Calculated properties

At the DFT-r2SCAN level, Ag4Mg3La2 (Cmce, no. 64) shows a states at the Fermi level of 0.71 per eV per atom. At the DFT-PBEsol level, Ga3BNAs3 (Amm2, no. 38) shows a lowest optical phonon at the zone centre (negative if imaginary) of 70.94 cm⁻¹. At the DFT-r2SCAN level, Mg5ZnO6 (C2/m) (at 300 K) shows a lattice thermal conductivity of 18 W/(m K), an isotopically pure lattice thermal conductivity of 19 W/(m K), a lattice thermal conductivity in 100 nm grains of 10 W/(m K), a lattice thermal diffusivity of 5.4 mm²/s, an isochoric heat capacity of 3.35 MJ/(m³ K) and a heat capacity weighted anharmonic linewidth percent of frequency of 1.2. At the HSE06+BSE level, C14H12Cl6Si2 (P-1, no. 2) shows a binding energy of the lowest direct exciton of 1.905 eV, an energy of the lowest bright exciton of 4.327 eV and a refractive index at 589 nm with excitons of 1.842. According to r²SCAN+rVV10, CuAsO4 (C2/m, no. 12) (at a temperature of 600 K) has a median speed (heat carriers along the best direction) of 4.6 km/s and a median lifetime (heat carriers along the best direction) of 4.2 ps. At the DFT-r2SCAN level, KYP2O7 (P21/c) shows a rms displacement at 298 K (P, a) of 0.099 Å, a rms displacement at 298 K (P, b) of 0.091 Å, a rms displacement at 298 K (P, c) of 0.098 Å, a rms displacement at 298 K (O, a) of 0.130 Å, a rms displacement at 298 K (O, b) of 0.129 Å and a rms displacement at 298 K (O, c) of 0.139 Å. According to DFT (LDA), Sn4SiGe3 (R3m, no. 160) has a volume of 26.9 Å³/atom. At the DFT-PBEsol level, In2Ba2O5 (P4/mmm, no. 123) shows a lowest optical phonon at the zone centre (negative if imaginary) of 45.97 cm⁻¹. According to PET-OMat-S (machine-learned potential), Ga3In3P4Sb2 (P3m1, no. 156) (+4.5% [11-20]/[1-100] shear strain) has a lowest optical phonon at the zone centre (negative if imaginary) of 26.76 cm⁻¹. According to r²SCAN+SOC, BiAgTe2 (R-3m, no. 166) (remark: The undoped crystal's own electrons and holes change the coefficient by 10 μV/K or more up to 10²⁰ per cm³ at 300 K, up to 10²⁰ at 600 K and up to 10²¹ at 900 K, and the second set's often at heavier doping and lower temperature too. Those values hang on the overlap, and on giving electrons and holes the same relaxation time. r2SCAN can close a real gap. HSE06 gives these bands a gap of 0.15 eV) has a undoped Seebeck coefficient (a, 300 K) of 28 μV/K, a undoped Seebeck coefficient (a, 600 K) of 33 μV/K, a undoped Seebeck coefficient (a, 900 K) of 26 μV/K, a undoped Seebeck coefficient (c, 300 K) of 5 μV/K, a undoped Seebeck coefficient (c, 600 K) of 6 μV/K and a undoped Seebeck coefficient (c, 900 K) of 0 μV/K. According to r²SCAN+rVV10, C8H9IO2 (Cmc21, no. 36) has a bulk modulus of 11 GPa. According to DFT-HSE06, Ga2AgTa (P4/mmm, no. 123) (remark: doubtful) has a mean Fermi velocity of 7.373 10⁵ m/s. According to r²SCAN+rVV10, FrKBr2 (R-3m) has a volume of 41.8 Å³/atom. According to DFT-r2SCAN, ScCu2O4 (I41/a, no. 88) has an electron effective mass of 1.90 m_e. According to r²SCAN with HSE06 band edges, a Sm vacancy in ScCoSm2O6 (P21/c, no. 14) (under the most favorable growth conditions for the defect) has a formation energy with Fermi level in mid gap of 2.07 eV. According to DFT-r2SCAN, Sn3ZnNa2 (Pmc21, no. 26) has a volume of 24.8 Å³/atom. According to MACE-MPA-0 (machine-learned potential), Cu3AsO2Se2 (C2, no. 5) has a lowest optical phonon at the zone centre (negative if imaginary) of 54.70 cm⁻¹. According to WC, In5Te6 (C2/m, no. 12) (remark: doubtful: it includes the strain energy of another functional's geometry) has a formation energy of -0.28 eV/atom. At the DFT-r2SCAN level, TiBaPoO6 (P-31c, no. 163) shows a formation energy of -2.20 eV/atom. According to PBEsol+D3(BJ), MgBr2 (R-3m) has a lowest optical phonon at the zone centre (negative if imaginary) of 97.06 cm⁻¹. At the DD-RSH-CAM level, a Li-for-Zn substitution in ordered inverse spinel SnZn2O4 (P4122, no. 91) (position 4a, x/a = 0, y/b = 0.22, z/c = 0) shows an emission width at 300 K (electron capture at charge 0) of 0.74 eV. According to r²SCAN+U, FeMgBaF7 (P21/c, no. 14) has a largest spin moment within a sphere of 4.04 μB and a best other order less best altermagnet of -0.4 meV per magnetic atom. According to DFT-r2SCAN, AcAlWO6 (P-31c) has a r2SCAN gap without the coupling of 3.43 eV. At the r²SCAN with HSE06 band edges level, an As-for-Si substitution in BaSiP2O8 (C2/m, no. 12) (under the most favorable growth conditions for the defect) shows a formation energy with Fermi level at valence band top (charge +1) of -2.29 eV, a formation energy with Fermi level at valence band top (charge 0) of 1.27 eV, a formation energy with Fermi level at valence band top (charge -1) of 5.01 eV, a formation energy with Fermi level at valence band top (charge -2) of 11.08 eV and a formation energy with Fermi level at valence band top (charge -3) of 17.20 eV. At the MEAM (force field) level, NiPd(11-20) surface (P3m1, no. 156) (film thickness 5.3 Å) shows a surface energy of 1.66 J/m2. At the DFT-r2SCAN level, Au6CuPd12 (R-3, no. 148) shows a plasma frequency of 3.97 eV, a rms Fermi velocity of 3.69 ×10⁵ m/s, a resistivity times mean free path of 15.4 ×10⁻¹⁶ Ω m², a lowest plasma frequency of 3.46 eV, a highest plasma frequency of 4.83 eV and a resistivity times mean free path along best axis of 10.9 ×10⁻¹⁶ Ω m². According to DFT-r2SCAN, Sn2Hg3Cs2(110) surface (I213, no. 199) has a surface energy of 0.24 J/m2. At the DFT-r2SCAN level, AlGaCo2Fe2Zr2 (P-4m2, no. 115) (remark: The state that began with all its spins parallel has lost its moments, and lies 48 meV per spin above this order in r2SCAN, which is far less than parallel spins do in the model. So its spins don't follow the model, and none of these values can be relied on) shows a Neel temperature of 785 K, a mean field temperature of 936 K, a Curie Weiss temperature of -416 K, a magnon bandwidth of 604 meV and a fastest magnon speed of 110 km/s. At the DFT-r2SCAN level, Au3Ca2Ge (Pmm2, no. 25) shows an elastic constant (C44) of 20.7 GPa, an elastic constant (C55) of 26.6 GPa and an elastic constant (C66) of 26.3 GPa. At the DFT-r2SCAN level, SnIr4Sr2As3 (P-4m2, no. 115) shows an electrons per atom (filled shells, Ir 5d) of 8.1, a band centre from the Fermi level (filled shells, Ir 5d) of -3.01 eV, an electrons per atom (filled shells, Sn 5s) of 1.4, a band centre from the Fermi level (filled shells, Sn 5s) of -8.24 eV, an electrons per atom (filled shells, Sn 5p) of 2.7 and a band centre from the Fermi level (filled shells, Sn 5p) of -3.96 eV. At the DFT-PBEsol level, Ru6YP4 (P-6m2, no. 187) shows a lowest optical phonon at the zone centre (negative if imaginary) of 85.52 cm⁻¹, a resistivity from phonons at 300 K (in the basal plane) of 59.55 μΩ cm, a resistivity from phonons at 300 K (along c) of 19.68 μΩ cm, an electron-phonon coupling constant λ of 0.328 and an electrons' mean free path at 300 K of 6.518 nm. At the DFT-r2SCAN level, Zn2La5Si (I4/mcm, no. 140) shows a magnetic moment of 0.00 μB/atom.